DFT results

[r²SCAN+rVV10] amorphous As41Ge18Te41 (remark: a learned potential made the glass): electronic dielectric constant = 15.5, relative permittivity εr (static) = 21.9